Calculated properties

At the GGA-PBEsol level, EuGe2-type BaSi2 shows a cell volume of 73.27 Å³ and a number of atoms in the cell of 3.
At the SevenNet-0 (machine-learned potential) level, W3TaFe8 intermetallic in No. 156 shows a cell volume of 148.3 Å³ and a number of formula units Z of 1.
At the r²SCAN+rVV10 level, KNbSe2 (potassium niobium selenide) in No. 194 shows a cell volume (Z = 2) of 180.7 Å³ and a volume per atom of 22.59 Å³.
According to SevenNet-0 (machine-learned potential), Hg2Mg3S4Se in R3m has a cell volume (hexagonal axes) of 762.3 Å³, a number of formula units Z of 3 and a volume per atom of 25.41 Å³.
According to r²SCAN+U, KMgVF6 (potassium magnesium vanadium fluoride) in No. 74 has a cell volume (Z = 4) of 540.7 Å³.
At the GGA-PBEsol level, Ta3FeRh2 intermetallic in No. 123 shows a cell volume (6 atoms) of 89.05 Å³.
At the r2SCAN meta-GGA level, ScRuN in Amm2 shows a cell volume of 1107 Å³ and a number of formula units Z of 30.
According to r²SCAN+rVV10, GeWTe3 in No. 2 has a cell volume (60 atoms) of 1640 Å³ and a volume per atom of 27.33 Å³.
At the r2SCAN meta-GGA level, Ir2N (iridium nitride) in No. 225 shows a cell volume of 152.8 Å³ and a number of formula units Z of 4.
At the GGA-PBE level, HfO2 in Pca21 shows a cell volume (Z = 4) of 134.0 Å³.
At the r2SCAN meta-GGA level, Ti3NbPt2 in P4/mmm shows a cell volume of 96.66 Å³ and a number of formula units Z of 1.
According to r2SCAN meta-GGA, Sr3Ag2As3 (strontium silver arsenide) in No. 63 has a cell volume (Z = 4) of 863.4 Å³ and a volume per atom of 26.98 Å³.
At the r²SCAN+rVV10 level, ordered CdTe0.75Se0.25 in No. 31 shows a cell volume (16 atoms) of 527.7 Å³.
At the r2SCAN meta-GGA level, BaSnTe2 in R-3m shows a cell volume (hexagonal axes, Z = 3) of 460.0 Å³.
At the GGA-PBEsol level, Ge3Sn6C in No. 160 shows a cell volume (hexagonal axes) of 815.6 Å³ and a number of formula units Z of 3.
According to PET-OMat-S+D3(BJ) (machine-learned potential), ordered Sc0.2Ga0.8N in No. 119 has a cell volume (20 atoms) of 241.2 Å³.
According to r2SCAN meta-GGA, Sr2Ag7 intermetallic in No. 166 has a cell volume (hexagonal axes) of 1207 Å³, a number of atoms in the cell of 54 and a volume per atom of 22.35 Å³.
According to vdW-DF3-opt1, alpha-Bi has a cell volume (hexagonal axes, 6 atoms) of 210.6 Å³.
According to HSE06 hybrid DFT, Cu4ZrS4 (copper zirconium sulfide) in No. 121 has a cell volume of 338.9 Å³ and a number of atoms in the cell of 18.
According to vdW-DF-C09, IrCo3 intermetallic in No. 12 has a cell volume (Z = 2) of 91.12 Å³ and a volume per atom of 11.39 Å³.
According to r²SCAN+rVV10, ordered RuI2.5Br0.5 in No. 38 has a cell volume (16 atoms) of 511.4 Å³ and a volume per atom of 31.96 Å³.
At the r2SCAN meta-GGA level, hcp Cd in P63/mmc shows a cell volume of 43.59 Å³ and a number of atoms in the cell of 2.
According to GGA-PBEsol, SrBi2S6 (strontium bismuth sulfide) in No. 162 has a cell volume (9 atoms) of 245.9 Å³ and a volume per atom of 27.32 Å³.
According to GGA-PBEsol, Co5Ir intermetallic in No. 123 has a cell volume of 66.47 Å³ and a number of atoms in the cell of 6.
At the r2SCAN meta-GGA level, RhNiZn2 intermetallic in No. 123 shows a cell volume (4 atoms) of 50.05 Å³.
According to GGA-PBEsol, ZnSnO3 (zinc tin oxide) in No. 155 has a cell volume (hexagonal axes) of 342.2 Å³ and a number of formula units Z of 6.
According to r2SCAN meta-GGA, ScHfGa2 intermetallic in No. 123 has a cell volume (Z = 1) of 73.12 Å³.
At the GGA-PBEsol level, Mn2CuAl in Pmmm shows a cell volume (4 atoms) of 49.61 Å³.
According to SevenNet-0 (machine-learned potential), Ca5Au4Mg intermetallic in No. 123 has a cell volume (Z = 1) of 256.8 Å³ and a volume per atom of 25.68 Å³.
According to GGA-PBE, Cd2Be2S3Te in No. 156 has a cell volume of 175.9 Å³ and a number of formula units Z of 1.
According to DFT-LDA, GaAl2P3 (gallium aluminum phosphide) in No. 156 has a cell volume (6 atoms) of 119.4 Å³.
According to PET-OMat-S (machine-learned potential), CsCl-type LiAg has a cell volume of 32.20 Å³ and a number of atoms in the cell of 2.